crystal	symmetry	case	theory	result
LaPd5	Cmmm	-	DFT (r2SCAN)	g(E_F) 0.38 per eV per atom
hexagonal PdBaSb	No. 187	(10-10) surface, Pd-terminated, with Sb beneath	r²SCAN+rVV10	work function Φ 4.63 eV
Zn2Ga3Al6	R-3m	-	DFT (r2SCAN)	unscreened intraband plasma energy 10.69 eV; lowest-energy plasmon 14.76 eV; negative of the ratio of the real to the imaginary part of the permittivity at 633 nm 2.5; solar-weighted absorptance of an optically thick sample 9 %; T_vis of a 10 nm film 8 %; hyperbolic window width 0.00 eV
trigonal RhIr2	No. 164	-	PBEsol+DMFT	maximum dynamically screened moment of a d shell in the paramagnetic state 0.109 μB; maximum equal-time d-shell moment 1.288 μB; quasiparticle mass enhancement factor m*/m_b 1.073